Computed values

| Formula | Space group | System | Theory | Bulk modulus B_0 [GPa] |
|---|---|---|---|---|
| CuPd4O8 | R3m, no. 160 | - | PBEsol | 125 |
| CsRbCaCl4 | I4mm, no. 107 | - | PBEsol | 20 |
| TiBi | P213, no. 198 | using the ZrBi cell parameters | r2SCAN | 49 |
| V3Cr | P4/mmm, no. 123 | - | PET-OMat-S (machine-learned potential) | 185 |
| SrPd4Pt | Cmmm | - | r2SCAN | 131 |
| LaGa2Si2 | P-3m1, no. 164 | - | r2SCAN | 73 |
| ScZr4Ti3Fe16 | P-43m, no. 215 | - | PBEsol | 175 |
| Zr3MnC | P4/nmm, no. 129 | - | r2SCAN | 119 |
| LaFe2Ga | P63/mmc, no. 194 | using the LaFe2Si cell parameters | r2SCAN | 99 |
| Ca2AlSi | Amm2 | - | r2SCAN | 47 |
| Ti3Bi | P21/m | - | r2SCAN | 101 |
| Nb5Mn | P4/mmm, no. 123 | - | r2SCAN | 144 |
| potassium lanthanum tetraphosphate | P21, no. 4 | - | r2SCAN | 44 |
| Sr4SnBi4 | P-43n, no. 218 | - | r2SCAN+rVV10 | 33 |
| Mg4CdSe5 | R3m, no. 160 | - | PET-MAD-S 1.6 (machine-learned potential) | 48 |
| zirconium thallium carbide MAX phase | - | - | r2SCAN | 126 |
| CdHg2BeTe4 | I-4, no. 82 | - | PBEsol | 46 |
| Zr5Al | Cmmm, no. 65 | - | HSE06 | 99 |
| RbEuS2 | R-3m | - | r2SCAN+rVV10 | 41 |
| Sr4Zr4O11 | Pm, no. 6 | - | r2SCAN | 139 |
| Mg2InN | R-3m, no. 166 | - | PET-OMat-S (machine-learned potential) | 62 |
| PtCuGe2 | Pnnm, no. 58 | - | r2SCAN+rVV10 | 148 |
| Ni3AgSn3 | Cm, no. 8 | - | MACE-MPA-0 (machine-learned potential) | 87 |
| La6CuSb2 | P-62m, no. 189 | - | r2SCAN+rVV10 | 46 |